PET-OMat-S (machine-learned potential) run on V2RuNi3 (P4/mmm) finished: unit cell volume = 72.35 Å³, number of atoms in the cell = 6
r²SCAN run on TiSi31 (I-43m) finished: unit cell volume (64 atoms) = 1310 Å³
r²SCAN run on HfAu4Al (Cmmm) finished: unit cell volume (12 atoms) = 208.9 Å³, volume per atom = 17.41 Å³
r²SCAN run on PdPt3Zn4 (P4/mmm) finished: unit cell volume = 112.7 Å³, number of atoms in the cell = 8
PET-OMat-S (machine-learned potential) run on CrPb2 (P6222) finished: cell volume (Z = 3) = 236.9 Å³, volume per atom = 26.32 Å³
PBEsol run on Ti2FeIr2CuGa2 (P-4m2) finished: unit-cell volume = 108.5 Å³, number of atoms in the cell = 8
optB86b-vdW run on Bi2O2(NO3)(OH) (Cm) finished: unit cell volume = 256.4 Å³, number of formula units Z = 2
PBEsol run on hexagonal cadmium telluride finished: unit cell volume = 136.9 Å³, number of formula units Z = 2
r2SCAN+rVV10 run on MgAl2P2 (P63/mmc) finished: cell volume V (Z = 2) = 193.0 Å³, volume per atom = 19.30 Å³
PBEsol run on NaMnCl3 (R-3) finished: volume of the unit cell (hexagonal axes, Z = 6) = 681.6 Å³
r²SCAN run on CsCaZrF7 (Cmcm) finished: volume of the conventional unit cell (40 atoms) = 677.6 Å³
PBEsol run on CaNiAgSi2 (I-4m2) finished: cell volume = 166.9 Å³, number of formula units Z = 2, volume per atom = 16.69 Å³
LDA run on graphite (C) (P63/mmc) finished: unit cell volume = 34.25 Å³, number of atoms in the cell = 4, volume per atom = 8.563 Å³
r²SCAN run on Ta2VMn3 (P-3m1) finished: unit-cell volume (Z = 1) = 80.04 Å³
PET-OMAD-S (machine-learned potential) run on Pd2Te3 (R-3) finished: conventional cell volume (hexagonal axes) = 703.8 Å³, number of atoms in the cell = 30
rigid-ion Morse (force field) run on Ba2Sc2O5 (C2/m) finished: unit cell volume = 300.6 Å³, number of formula units Z = 2
PET-OMat-S (machine-learned potential) run on CaAu3Zn3 (P63/m) finished: cell volume = 264.0 Å³, number of formula units Z = 2
r²SCAN run on NaVNiAs2 (I-4m2) finished: unit cell volume = 185.5 Å³, number of atoms in the cell = 10
AM05 run on Mg2CoAl (P63/mmc) finished: volume of the conventional unit cell (Z = 2) = 131.4 Å³, volume per atom = 16.42 Å³
r²SCAN run on Cs2AgGdCl6 (Fm-3m) finished: unit cell volume (Z = 4) = 1252 Å³
LDA run on Ir2CuAl (P4/mmm) finished: conventional cell volume (4 atoms) = 51.34 Å³
r2SCAN+D4 run on tellurite (tellurium dioxide) finished: volume of the conventional unit cell (Z = 8) = 370.3 Å³, volume per atom = 15.43 Å³
r2SCAN+rVV10 run on Ir3Se5Br (Cm) finished: volume of the unit cell (Z = 2) = 364.5 Å³
r²SCAN run on La3CoSb4Te2 (P21/m) finished: volume of the unit cell (20 atoms) = 578.2 Å³